| Formula | Space group | Method | Mass enhancement by DMFT | Electronic heat capacity coefficient γ by DMFT, per formula unit [mJ/(mol K²)] | Instantaneous local moment by DMFT [μB] | Lasting local moment by DMFT [μB] | Paramagnet's gap by DMFT [eV] |
|---|---|---|---|---|---|---|---|
| Ta3Mg5N8 | No. 166 | PBEsol+DMFT at 600 K, paramagnetic | 1.05 | 6.6 | 1.47 | 0.06 | 0.0 |